Simulation summary

SevenNet-0 (machine-learned potential) gives ScNbO4 (scandium niobate) (space group Cmmm) a unit cell volume (12 atoms) of 148.1 Å³.